First-principles data

With r2SCAN, we obtain for a (1 1 0)-oriented surface of Ho3Pt (Pnma, #62) a surface energy of 1.23 J/m2.
Calculations on a (0 0 1)-oriented surface of Ba2CoO7Si2 (P-42_1m, #113) (terminated by 2 Ba, with 2 O beneath) with r²SCAN+U yield a surface energy of 0.98 J/m2.
Calculations on a (1 0 0)-oriented surface of triclinic O3W (P-1, #2) (terminated by a half layer of O, with O and W beneath) with r2SCAN yield a surface energy of 0.84 J/m2.
Calculations on a (0 1 2)-oriented surface of GeO16Ti7 (P1, #1) with r2SCAN yield a surface energy of 1.01 J/m2.
Calculations on a (11-20)-oriented surface of ordered Ta0.5Nb0.5W2 (P-3m1, #164) (4.5 Å thick film) with r2SCAN yield a surface energy of 3.14 J/m2.
Calculations on a (20-21)-oriented surface of NiAs-type IrSb with r2SCAN yield a surface energy of 1.04 J/m2.
Calculations on the (010) surface of Hg2BeTe3 (Cmc21) (ending in Te over Be) with r²SCAN+rVV10 yield a surface energy of 0.30 J/m2.
With HSE06, we obtain for the (10-10) surface of InBiSe2 (R-3m) (3.7 Å film) (remark: doubtful: it includes the strain energy of another functional's geometry) a surface energy of 0.37 J/m2.
Calculations on the (110) surface of Na2LiBe2F7 (P-421m) (ending in half a plane of Li over 2 F) with r2SCAN yield a surface energy of 0.52 J/m2.
With r2SCAN, we obtain for a (1 -2 1)-oriented surface of Bi16GeO40S7 (P1, #1) a surface energy of 0.45 J/m2.
With r2SCAN, we obtain for a (11-24)-oriented surface of Mg2MoN4W (P-6m2, #187) a surface energy of 3.14 J/m2.
With r²SCAN+rVV10, we obtain for a (2 0 1)-oriented surface of AsGe5Nb3 (C2, #5) a surface energy of 1.55 J/m2.
With vdW-DF-C09, we obtain for the (11-20) surface of CoPdNi2 (P-6m2) (7.7 Å film) (remark: doubtful: it includes the strain energy of another functional's geometry) a surface energy of 2.75 J/m2.
With r2SCAN, we obtain for a (11-20)-oriented surface of B2Tc3Th (P6/mmm, #191) a surface energy of 2.14 J/m2.
With r²SCAN+rVV10, we obtain for a (12-32)-oriented surface of I3Tl (P-3c1, #165) a surface energy of 0.23 J/m2.
Calculations on a (0 1 5)-oriented surface of Cd5Li2O5 (Amm2, #38) with r2SCAN yield a surface energy of 0.87 J/m2.
Calculations on the (110) surface of Ag2SnTeSe2 (Cmc21) with r²SCAN+rVV10 yield a surface energy of 0.38 J/m2.
Calculations on a (3 1 1)-oriented surface of GeN4Zr2 (Fd-3m, #227) with r2SCAN yield a surface energy of 1.40 J/m2.
With r2SCAN, we obtain for a (0 0 1)-oriented surface of Ag2AsNi2O6 (C2/m, #12) (terminated by a half layer of Ag, with 3 O beneath) a surface energy of 0.96 J/m2.
Calculations on a (10-12)-oriented surface of CuSnZr (P6_3/mmc, #194) with r2SCAN yield a surface energy of 1.33 J/m2.
With r2SCAN, we obtain for a (2 0 3)-oriented surface of CuN3Ti4Zn (Cm, #8) a surface energy of 1.52 J/m2.
Calculations on the (112) surface of Ba2CaWO6 (I4/m) with r²SCAN+U yield a surface energy of 1.14 J/m2.
With r2SCAN, we obtain for the (110) surface of Heusler ScPd2Al (Fm-3m) a surface energy of 1.37 J/m2.
With r2SCAN, we obtain for a (1 0 0)-oriented surface of Ag2GeMgTe4 (I-42m, #121) (6.3 Å thick film) a surface energy of 0.20 J/m2.
Calculations on a (1 0 3)-oriented surface of ordered PdIn0.5Al0.5 (P4/mmm, #123) with r2SCAN yield a surface energy of 1.21 J/m2.
Calculations on the (110) surface of Ca2Cd3Sn6 (Cmcm) with r2SCAN yield a surface energy of 0.63 J/m2.
Calculations on a (1 0 0)-oriented surface of BCuHg2S4 (I-4, #82) (13.6 Å thick film) with PBEsol yield a surface energy of 0.63 J/m2.
With r²SCAN+rVV10, we obtain for a (1 0 1)-oriented surface of AlCu2Pt (I-4m2, #119) a surface energy of 2.04 J/m2.
With r2SCAN, we obtain for a (1 0 0)-oriented surface of AsO5V (P1, #1) (remark: may be polar) a surface energy of 0.41 J/m2.
With r2SCAN, we obtain for a (3 1 -2)-oriented surface of N4OTi4 (Cm, #8) a surface energy of 1.32 J/m2.
With r2SCAN, we obtain for the (110) surface of Tl2GaAlTe4 (I-42m) (remark: may be polar) a surface energy of 0.43 J/m2.
Calculations on a (1 1 1)-oriented surface of half-Heusler BiHfRh with r²SCAN+rVV10 (remark: may be polar) yield a surface energy of 1.92 J/m2.